Crystal & Functional & Remark & Result & lab value \\
\hline
Cd (0001) on HfO2 (001) (baddeleyite type) & r2SCAN+rVV10 with HSE06 band edges & - & electron barrier 1.46 eV & - \\
CuAu (101) on fluorite-type CaF2 (111) & r2SCAN+rVV10 with HSE06 band edges & - & electron barrier 4.29 eV & - \\
Y on Si(110) & r2SCAN with HSE06 band edges & - & electron barrier 0.289 eV; hole barrier 0.830 eV & Y on Si: Schottky barrier for electrons = 0.4 eV (n-type), Schottky barrier for holes = 0.7 eV (p-type) \\
amorphous Ga0.9Hf0.1O1.55 on GaN & r2SCAN with hybrid band edges & a learned potential made the glass; this method failed a lab check: barrier for electrons & electron barrier 0.558 eV & - \\
Al (111) on Al2O3 (100) (β-gallia type) & r2SCAN+rVV10 with HSE06 band edges & - & electron barrier 2.28 eV & Al on Al2O3: Schottky barrier for electrons = 2 eV (passive or anodic film on its parent metal, in electrolyte, internal photoemission) \\
FeSn/3C-SiC (001) metal-semiconductor junction & r2SCAN with HSE06 band edges & this method failed its lab check & electron barrier 0.39 eV; hole barrier 1.83 eV & - \\
tetragonal ZrAl3 (001) contact on cubic ZnSe2 (100) & r2SCAN+rVV10 with HSE06 band edges & this method failed a lab check: a barrier's change between two metals on one substrate & electron barrier 1.16 eV; hole barrier 0.49 eV & - \\
NiAl (110) on SiC (11−20) (4H type) & r2SCAN+rVV10 with HSE06 band edges & - & electron barrier 1.46 eV & - \\
Cu (111) on GeO2 (110) (rutile type) & r2SCAN+rVV10 with HSE06 band edges & - & electron barrier 0.48 eV & - \\
PtSi on In2AsP(001) & r2SCAN with HSE06 band edges & this method failed a lab check: a barrier's change between two contacts on one III–V crystal; this method failed a lab check: a barrier's change between two nitrides or other such compounds on Si or Ge & electron barrier 0.0601 eV; hole barrier 0.691 eV & - \\
NiB on β-Ga2O3(001) & r2SCAN with HSE06 band edges & this method failed its lab check & electron barrier 0.50 eV; hole barrier 3.68 eV & - \\
Ta (110) on M′-fergusonite-type YTaO4 (010) & r2SCAN+rVV10 with HSE06 band edges & - & electron barrier 1.20 eV & - \\